Simulation summary

| crystal | symmetry | functional | unit-cell volume [Å³] | number of atoms in the cell |
|---|---|---|---|---|
| Ga4Sb3Bi | P-43m | PET-OMAD-S (machine-learned potential) | 234.0 | 8 |